{"formula": "K6F4BrCl", "sg": "No. 12", "xc": "HSE", "remark": "doubtful: it includes the strain energy of another functional's geometry", "K3F2Br–K3F2Cl mixing energy (Immm endmembers as reference) [meV atom⁻¹]": 1.574}